Calculations on amorphous SiO<sub>2</sub>/predominantly crystalline HfO<sub>2</sub> with an oxide layer of 50% aluminum and 50% mercury with r²SCAN (remark: a learned potential made the glass) yield a V<sub>t</sub> shift of -0.323 V, a thickness added by the inserted layer of 2.265 angstrom and an energy per cation with respect to the bulk crystalline oxide of 0.178 eV.